Computed values

r2SCAN meta-GGA gives the (100) surface plane of La-Mg-Rh-Ir compound La₂Mg₄RhIr in Amm2 (terminated by Mg over LaRh) a vacuum work function of 3.29 eV.
r2SCAN meta-GGA gives the (010) surface plane of Nb-Cr compound Nb₅Cr in Cmmm (20.0 Å film) (remark: doubtful: the k-mesh, or the interpolation on it, may be too coarse) a vacuum work function of 4.55 eV.